Calculated properties

rhombohedral La<sub>2</sub>NS in #166
functional: r²SCAN
ω<sub>p</sub>: 3.92 eV
Fermi-surface rms average of v<sub>F</sub>: 5.69 ×10⁵ m/s
ρ<sub>0</sub> × λ: 19.0 ×10⁻¹⁶ Ω m²
minimum plasma energy ħω_p: 3.70 eV
largest principal plasma frequency: 4.03 eV
resistivity–mean free path product along the best axis: 18.4 ×10⁻¹⁶ Ω m²

rhombohedral Ho<sub>2</sub>Zn<sub>17</sub> intermetallic in #166
functional: r²SCAN
ω<sub>p</sub>: 4.33 eV
Fermi-surface rms average of v<sub>F</sub>: 7.42 ×10⁵ m/s
ρ<sub>0</sub> × λ: 20.3 ×10⁻¹⁶ Ω m²
minimum plasma energy ħω_p: 4.28 eV
largest principal plasma frequency: 4.44 eV
resistivity–mean free path product along the best axis: 19.8 ×10⁻¹⁶ Ω m²

rhombohedral Ti<sub>6</sub>VIn intermetallic in #166
functional: r²SCAN
ω<sub>p</sub>: 2.07 eV
Fermi-surface rms average of v<sub>F</sub>: 2.02 ×10⁵ m/s
ρ<sub>0</sub> × λ: 24.9 ×10⁻¹⁶ Ω m²
minimum plasma energy ħω_p: 2.07 eV
largest principal plasma frequency: 2.08 eV
resistivity–mean free path product along the best axis: 23.8 ×10⁻¹⁶ Ω m²

hexagonal titanium iron telluride Ti<sub>6</sub>FeTe<sub>2</sub> in #189
functional: r²SCAN
ω<sub>p</sub>: 2.66 eV
Fermi-surface rms average of v<sub>F</sub>: 2.55 ×10⁵ m/s
ρ<sub>0</sub> × λ: 18.3 ×10⁻¹⁶ Ω m²
minimum plasma energy ħω_p: 1.41 eV
largest principal plasma frequency: 4.15 eV
resistivity–mean free path product along the best axis: 7.67 ×10⁻¹⁶ Ω m²

tetragonal CaMg<sub>3</sub>Au<sub>4</sub> intermetallic in #123
functional: r²SCAN
ω<sub>p</sub>: 7.03 eV
Fermi-surface rms average of v<sub>F</sub>: 10.8 ×10⁵ m/s
ρ<sub>0</sub> × λ: 11.2 ×10⁻¹⁶ Ω m²
minimum plasma energy ħω_p: 6.90 eV
largest principal plasma frequency: 7.10 eV
resistivity–mean free path product along the best axis: 11.1 ×10⁻¹⁶ Ω m²

hexagonal scandium tin silicide Sc<sub>6</sub>Sn<sub>2</sub>Si in #189
functional: r²SCAN
ω<sub>p</sub>: 1.64 eV
Fermi-surface rms average of v<sub>F</sub>: 2.26 ×10⁵ m/s
ρ<sub>0</sub> × λ: 45.5 ×10⁻¹⁶ Ω m²
minimum plasma energy ħω_p: 1.16 eV
largest principal plasma frequency: 2.32 eV
resistivity–mean free path product along the best axis: 22.4 ×10⁻¹⁶ Ω m²

hexagonal barium palladium arsenide BaPdAs in #187
functional: r2SCAN+rVV10
ω<sub>p</sub>: 4.34 eV
Fermi-surface rms average of v<sub>F</sub>: 6.24 ×10⁵ m/s
ρ<sub>0</sub> × λ: 17.9 ×10⁻¹⁶ Ω m²
minimum plasma energy ħω_p: 1.25 eV
largest principal plasma frequency: 5.24 eV
resistivity–mean free path product along the best axis: 12.7 ×10⁻¹⁶ Ω m²

orthorhombic CuS<sub>2</sub>F in #20
functional: r2SCAN+rVV10
ω<sub>p</sub>: 2.09 eV
Fermi-surface rms average of v<sub>F</sub>: 4.71 ×10⁵ m/s
ρ<sub>0</sub> × λ: 54.4 ×10⁻¹⁶ Ω m²
minimum plasma energy ħω_p: 1.62 eV
largest principal plasma frequency: 2.52 eV
resistivity–mean free path product along the best axis: 38.8 ×10⁻¹⁶ Ω m²

tetragonal ZrPdGa<sub>5</sub> intermetallic in #123
functional: r²SCAN
ω<sub>p</sub>: 5.51 eV
Fermi-surface rms average of v<sub>F</sub>: 7.65 ×10⁵ m/s
ρ<sub>0</sub> × λ: 13.4 ×10⁻¹⁶ Ω m²
minimum plasma energy ħω_p: 4.04 eV
largest principal plasma frequency: 6.12 eV
resistivity–mean free path product along the best axis: 11.2 ×10⁻¹⁶ Ω m²

tetragonal vanadium cobalt platinum hydride V<sub>2</sub>CoPtH in #123
functional: r²SCAN
ω<sub>p</sub>: 4.46 eV
Fermi-surface rms average of v<sub>F</sub>: 4.23 ×10⁵ m/s
ρ<sub>0</sub> × λ: 11.0 ×10⁻¹⁶ Ω m²
minimum plasma energy ħω_p: 4.05 eV
largest principal plasma frequency: 4.65 eV
resistivity–mean free path product along the best axis: 9.86 ×10⁻¹⁶ Ω m²

monoclinic CaIrZnIn intermetallic in #12
functional: r²SCAN
ω<sub>p</sub>: 4.14 eV
Fermi-surface rms average of v<sub>F</sub>: 5.13 ×10⁵ m/s
ρ<sub>0</sub> × λ: 16.4 ×10⁻¹⁶ Ω m²
minimum plasma energy ħω_p: 2.60 eV
largest principal plasma frequency: 4.72 eV
resistivity–mean free path product along the best axis: 12.1 ×10⁻¹⁶ Ω m²

tetragonal calcium iridium palladium silicide Ca<sub>2</sub>IrPd<sub>3</sub>Si<sub>4</sub> in #115
functional: r²SCAN
ω<sub>p</sub>: 4.76 eV
Fermi-surface rms average of v<sub>F</sub>: 6.48 ×10⁵ m/s
ρ<sub>0</sub> × λ: 14.5 ×10⁻¹⁶ Ω m²
minimum plasma energy ħω_p: 3.06 eV
largest principal plasma frequency: 5.42 eV
resistivity–mean free path product along the best axis: 10.9 ×10⁻¹⁶ Ω m²

tetragonal Sc<sub>2</sub>HfCo<sub>3</sub> intermetallic in #123
functional: r²SCAN
ω<sub>p</sub>: 4.53 eV
Fermi-surface rms average of v<sub>F</sub>: 5.91 ×10⁵ m/s
ρ<sub>0</sub> × λ: 14.6 ×10⁻¹⁶ Ω m²
minimum plasma energy ħω_p: 4.52 eV
largest principal plasma frequency: 4.53 eV
resistivity–mean free path product along the best axis: 14.2 ×10⁻¹⁶ Ω m²

Ca2Ag2Al in Immm
functional: r²SCAN
ω<sub>p</sub>: 4.32 eV
Fermi-surface rms average of v<sub>F</sub>: 6.57 ×10⁵ m/s
ρ<sub>0</sub> × λ: 19.0 ×10⁻¹⁶ Ω m²
minimum plasma energy ħω_p: 2.83 eV
largest principal plasma frequency: 5.63 eV
resistivity–mean free path product along the best axis: 12.4 ×10⁻¹⁶ Ω m²

orthorhombic sodium ytterbium niobium oxide Na<sub>2</sub>YbNb<sub>2</sub>O<sub>7</sub> in #44
functional: r²SCAN
ω<sub>p</sub>: 1.48 eV
Fermi-surface rms average of v<sub>F</sub>: 1.31 ×10⁵ m/s
ρ<sub>0</sub> × λ: 69.9 ×10⁻¹⁶ Ω m²
minimum plasma energy ħω_p: 0.02 eV
largest principal plasma frequency: 1.87 eV
resistivity–mean free path product along the best axis: 44.2 ×10⁻¹⁶ Ω m²

orthorhombic palladium platinum antimonide Pd<sub>5</sub>PtSb<sub>2</sub> in #55
functional: r²SCAN
ω<sub>p</sub>: 3.93 eV
Fermi-surface rms average of v<sub>F</sub>: 3.34 ×10⁵ m/s
ρ<sub>0</sub> × λ: 12.5 ×10⁻¹⁶ Ω m²
minimum plasma energy ħω_p: 3.82 eV
largest principal plasma frequency: 4.14 eV
resistivity–mean free path product along the best axis: 11.1 ×10⁻¹⁶ Ω m²

orthorhombic VRu<sub>2</sub>Ir intermetallic in #38
functional: r²SCAN
ω<sub>p</sub>: 4.41 eV
Fermi-surface rms average of v<sub>F</sub>: 3.21 ×10⁵ m/s
ρ<sub>0</sub> × λ: 9.28 ×10⁻¹⁶ Ω m²
minimum plasma energy ħω_p: 3.88 eV
largest principal plasma frequency: 5.24 eV
resistivity–mean free path product along the best axis: 6.48 ×10⁻¹⁶ Ω m²

La2SnBi in Cmcm
functional: r2SCAN+rVV10
ω<sub>p</sub>: 2.01 eV
Fermi-surface rms average of v<sub>F</sub>: 3.17 ×10⁵ m/s
ρ<sub>0</sub> × λ: 43.8 ×10⁻¹⁶ Ω m²
minimum plasma energy ħω_p: 1.59 eV
largest principal plasma frequency: 2.56 eV
resistivity–mean free path product along the best axis: 25.6 ×10⁻¹⁶ Ω m²

Ta3Mn4Al in P4/mmm
functional: r²SCAN
ω<sub>p</sub>: 3.55 eV
Fermi-surface rms average of v<sub>F</sub>: 4.57 ×10⁵ m/s
ρ<sub>0</sub> × λ: 19.3 ×10⁻¹⁶ Ω m²
minimum plasma energy ħω_p: 1.63 eV
largest principal plasma frequency: 4.20 eV
resistivity–mean free path product along the best axis: 14.2 ×10⁻¹⁶ Ω m²

hexagonal Sc<sub>2</sub>Sn intermetallic in #194
functional: r²SCAN
ω<sub>p</sub>: 2.53 eV
Fermi-surface rms average of v<sub>F</sub>: 3.50 ×10⁵ m/s
ρ<sub>0</sub> × λ: 27.9 ×10⁻¹⁶ Ω m²
minimum plasma energy ħω_p: 2.30 eV
largest principal plasma frequency: 2.94 eV
resistivity–mean free path product along the best axis: 22.0 ×10⁻¹⁶ Ω m²

Ba3In3Ga in C2/m
functional: r²SCAN
ω<sub>p</sub>: 2.43 eV
Fermi-surface rms average of v<sub>F</sub>: 4.11 ×10⁵ m/s
ρ<sub>0</sub> × λ: 35.6 ×10⁻¹⁶ Ω m²
minimum plasma energy ħω_p: 1.02 eV
largest principal plasma frequency: 3.74 eV
resistivity–mean free path product along the best axis: 15.5 ×10⁻¹⁶ Ω m²

tetragonal actinium platinum gallium silicide Ac<sub>2</sub>Pt<sub>3</sub>GaSi<sub>4</sub> in #115
functional: r²SCAN
ω<sub>p</sub>: 4.38 eV
Fermi-surface rms average of v<sub>F</sub>: 6.58 ×10⁵ m/s
ρ<sub>0</sub> × λ: 17.7 ×10⁻¹⁶ Ω m²
minimum plasma energy ħω_p: 2.14 eV
largest principal plasma frequency: 5.15 eV
resistivity–mean free path product along the best axis: 13.0 ×10⁻¹⁶ Ω m²

monoclinic Lu<sub>2</sub>Os<sub>2</sub>Si<sub>2</sub>C in #12
functional: r²SCAN
ω<sub>p</sub>: 2.73 eV
Fermi-surface rms average of v<sub>F</sub>: 4.19 ×10⁵ m/s
ρ<sub>0</sub> × λ: 31.0 ×10⁻¹⁶ Ω m²
minimum plasma energy ħω_p: 2.46 eV
largest principal plasma frequency: 2.93 eV
resistivity–mean free path product along the best axis: 29.4 ×10⁻¹⁶ Ω m²

monoclinic Ta<sub>2</sub>Nb<sub>5</sub>W<sub>5</sub> intermetallic in #12
functional: r²SCAN
ω<sub>p</sub>: 6.26 eV
Fermi-surface rms average of v<sub>F</sub>: 5.67 ×10⁵ m/s
ρ<sub>0</sub> × λ: 7.80 ×10⁻¹⁶ Ω m²
minimum plasma energy ħω_p: 5.62 eV
largest principal plasma frequency: 7.31 eV
resistivity–mean free path product along the best axis: 5.72 ×10⁻¹⁶ Ω m²

monoclinic VCr<sub>6</sub>Mn<sub>2</sub> intermetallic in #12
functional: r²SCAN
ω<sub>p</sub>: 2.24 eV
Fermi-surface rms average of v<sub>F</sub>: 1.97 ×10⁵ m/s
ρ<sub>0</sub> × λ: 23.0 ×10⁻¹⁶ Ω m²
minimum plasma energy ħω_p: 1.61 eV
largest principal plasma frequency: 2.53 eV
resistivity–mean free path product along the best axis: 16.5 ×10⁻¹⁶ Ω m²

tetragonal Pt<sub>4</sub>CuZn intermetallic in #123
functional: r²SCAN
ω<sub>p</sub>: 6.75 eV
Fermi-surface rms average of v<sub>F</sub>: 6.49 ×10⁵ m/s
ρ<sub>0</sub> × λ: 7.69 ×10⁻¹⁶ Ω m²
minimum plasma energy ħω_p: 4.94 eV
largest principal plasma frequency: 7.49 eV
resistivity–mean free path product along the best axis: 6.30 ×10⁻¹⁶ Ω m²

monoclinic La<sub>6</sub>AgAu<sub>3</sub> intermetallic in #11
functional: r²SCAN
ω<sub>p</sub>: 1.78 eV
Fermi-surface rms average of v<sub>F</sub>: 2.06 ×10⁵ m/s
ρ<sub>0</sub> × λ: 35.3 ×10⁻¹⁶ Ω m²
minimum plasma energy ħω_p: 1.73 eV
largest principal plasma frequency: 1.82 eV
resistivity–mean free path product along the best axis: 33.1 ×10⁻¹⁶ Ω m²

orthorhombic Ra<sub>4</sub>PoI<sub>5</sub> in #71
functional: r2SCAN+rVV10
ω<sub>p</sub>: 1.73 eV
Fermi-surface rms average of v<sub>F</sub>: 4.10 ×10⁵ m/s
ρ<sub>0</sub> × λ: 74.8 ×10⁻¹⁶ Ω m²
minimum plasma energy ħω_p: 0.71 eV
largest principal plasma frequency: 2.12 eV
resistivity–mean free path product along the best axis: 52.3 ×10⁻¹⁶ Ω m²

MnCu4 in I4/m
functional: r²SCAN
ω<sub>p</sub>: 7.08 eV
Fermi-surface rms average of v<sub>F</sub>: 8.59 ×10⁵ m/s
ρ<sub>0</sub> × λ: 9.20 ×10⁻¹⁶ Ω m²
minimum plasma energy ħω_p: 7.07 eV
largest principal plasma frequency: 7.10 eV
resistivity–mean free path product along the best axis: 9.08 ×10⁻¹⁶ Ω m²

rhombohedral Gd<sub>3</sub>Pt<sub>4</sub> intermetallic in #148
functional: r²SCAN
ω<sub>p</sub>: 2.75 eV
Fermi-surface rms average of v<sub>F</sub>: 4.16 ×10⁵ m/s
ρ<sub>0</sub> × λ: 29.4 ×10⁻¹⁶ Ω m²
minimum plasma energy ħω_p: 2.45 eV
largest principal plasma frequency: 3.27 eV
resistivity–mean free path product along the best axis: 22.0 ×10⁻¹⁶ Ω m²

CrAu6Zn in P4/mmm
functional: r²SCAN
ω<sub>p</sub>: 5.45 eV
Fermi-surface rms average of v<sub>F</sub>: 7.71 ×10⁵ m/s
ρ<sub>0</sub> × λ: 13.5 ×10⁻¹⁶ Ω m²
minimum plasma energy ħω_p: 5.20 eV
largest principal plasma frequency: 5.57 eV
resistivity–mean free path product along the best axis: 13.2 ×10⁻¹⁶ Ω m²

NiMnVS4 in Imma
functional: r²SCAN
ω<sub>p</sub>: 1.23 eV
Fermi-surface rms average of v<sub>F</sub>: 1.96 ×10⁵ m/s
ρ<sub>0</sub> × λ: 69.1 ×10⁻¹⁶ Ω m²
minimum plasma energy ħω_p: 1.03 eV
largest principal plasma frequency: 1.33 eV
resistivity–mean free path product along the best axis: 59.5 ×10⁻¹⁶ Ω m²